Simulation summary

compound, symmetry, method, result
AlB2P3, P3m1, HISS, calculated E_gap 1.15 eV
Mo5B6, Cmmm, r2SCAN, C44 211 GPa; C55 237 GPa; C66 221 GPa